Calculated properties

Cs2MnCl4 (I4/mmm) by r2SCAN+U+rVV10 → cell volume V 437.8 Å³, number of atoms in the cell 14
Sc2Sb2SeTe5 (Cm) by PBE+D3(BJ) → cell volume V (20 atoms) 539.4 Å³
CsRbK2BeAs2 (R3m) by MACE-MPA-0 (machine-learned potential) → cell volume V (hexagonal axes) 814.3 Å³, number of formula units Z 3
SnO (Pca21) by r2SCAN+rVV10 → cell volume V 152.1 Å³, number of formula units Z 4